Task: estimate the r2SCAN result for BaYHO₂ [Imma, orthorhombic].
Answer: total magnetic moment per formula unit 0.00 μB

Q: What does r2SCAN give for Fe4AgAl5 [P4/mmm]?
A: The total magnetic moment per formula unit is 0.00 μB.

Task: estimate the r2SCAN+rVV10 result for CrMn2Pd [Fm-3m].
Answer: total magnetic moment per formula unit 12.44 μB

Task: estimate the r2SCAN result for Zn₃SbI₃ [Pmn2₁, orthorhombic].
Answer: total magnetic moment per formula unit 0.00 μB

Task: estimate the optB88-vdW result for Yb₂Ti₂O₇ [Fd3̄m, cubic].
Answer: total magnetic moment per formula unit 2.00 μB

Task: estimate the r2SCAN+rVV10 result for Li₈BaCd [R3m, rhombohedral].
Answer: total magnetic moment per formula unit 0.00 μB

Q: What does r2SCAN+rVV10 give for La₄PtSe₃ [R3̄m, rhombohedral]?
A: The total magnetic moment per formula unit is 0.00 μB.

Task: estimate the r2SCAN result for PbTiGeO₅ [C2/c, monoclinic].
Answer: total magnetic moment per formula unit 0.00 μB

Q: What does HSE06 give for AlSbO₃ [R3m, rhombohedral]?
A: The total magnetic moment per formula unit is 0.00 μB.

Task: estimate the r2SCAN+U result for K₄Ni₃O₇ [C2, monoclinic].
Answer: total magnetic moment per formula unit 0.00 μB

Q: What does r2SCAN give for Ta₃Re [Fm3̄m, cubic]?
A: The total magnetic moment per formula unit is 0.00 μB.

Q: What does LAK give for NiPt₂Zn [P4/mmm, tetragonal]?
A: The total magnetic moment per formula unit is 1.27 μB.